Calculated properties

2H-silicon carbide (+2.4% [0001] uniaxial strain) was studied in Vashishta (force field), where its energy relative to the unstrained cell equals 5.887 meV/atom and its uniaxial stress, positive in tension equals 8.283 GPa.

Within GFN1-xTB (tight binding), InGa4AlN6 [Cm] (+2% uniaxial strain along [100], other dimensions held) is found to have an energy relative to the unstrained cell of 2.681 meV/atom and a uniaxial stress, positive in tension of 3.142 GPa.

Within MACE-MPA-0 (machine-learned potential), ZrW2 [Fd-3m] (+1% biaxial strain parallel to (110), zero out-of-plane strain) is found to have an energy relative to the unstrained cell of 5.920 meV/atom and a mean in-plane stress, positive in tension of 4.934 GPa.

Within r2SCAN, ferroelectric sodium nitrite (sheared by +0.75% between the [010] and [100] axes) is found to have an energy relative to the unstrained cell of 0.033 meV/atom and a shear stress of 0.071 GPa.

GaBAs2 [R3m] (+2.4% biaxial strain parallel to (0001), zero out-of-plane strain) was studied in PBEsol, where its energy relative to the unstrained cell equals 12.17 meV/atom and its mean in-plane stress, positive in tension equals 4.711 GPa.

Within optB88-vdW, CsCl-type MgAg (+0.8% equibiaxial strain in (110)) (remark: doubtful) is found to have an energy relative to the unstrained cell of 1.055 meV/atom.

ordered Sn0.25Si0.75 [Fmm2] (+1% biaxial strain parallel to (001), zero out-of-plane strain) was studied in GFN1-xTB (tight binding), where its energy relative to the unstrained cell equals 2.662 meV/atom and its mean in-plane stress, positive in tension equals 1.647 GPa.

Within EAM (force field), Au [Fm-3m] (+1% biaxial strain in the (001) plane) is found to have an energy relative to the unstrained cell of 0.643 meV/atom and a mean in-plane stress, positive in tension of 0.582 GPa.

Within PBEsol, BN [F-43m] (+1.5% uniaxial strain along [110]) is found to have an energy relative to the unstrained cell of 3.542 meV/atom and a uniaxial stress, positive in tension of 12.90 GPa.

Within EAM (force field), CsCl-type MgAu (-2.4% [001] uniaxial strain) is found to have an energy relative to the unstrained cell of -0.848 meV/atom and a uniaxial stress, positive in tension of 0.559 GPa.

Within PET-OMAD-S (machine-learned potential), layered lithium cobalt oxide (+1.5% equibiaxial strain in (0001)) is found to have an energy relative to the unstrained cell of 4.889 meV/atom and a mean in-plane stress, positive in tension of 6.472 GPa.

CdZnS2 [P-4m2] (-2.4% biaxial strain in the (001) plane) was studied in SCAN, where its energy relative to the unstrained cell equals 5.871 meV/atom and its mean in-plane stress, positive in tension equals -1.784 GPa.

B3 aluminum antimonide (+1.5% [110] uniaxial strain) was studied in MACE-MPA-0 (machine-learned potential), where its energy relative to the unstrained cell equals 1.397 meV/atom and its uniaxial stress, positive in tension equals 0.993 GPa.

Ga5AlP6 [P3m1] (+0.5% equibiaxial strain in (0001)) was studied in GFN1-xTB (tight binding), where its energy relative to the unstrained cell equals 0.545 meV/atom and its mean in-plane stress, positive in tension equals 0.764 GPa.

Within r2SCAN, HfSiC2 [R3m] (+1% [0001] uniaxial strain) is found to have an energy relative to the unstrained cell of 1.365 meV/atom and a uniaxial stress, positive in tension of 3.387 GPa.

delta-AuSn [P6_3/mmc] (+3% equibiaxial strain in (11-20)) was studied in PBEsol (remark: doubtful), where its energy relative to the unstrained cell equals 10.43 meV/atom.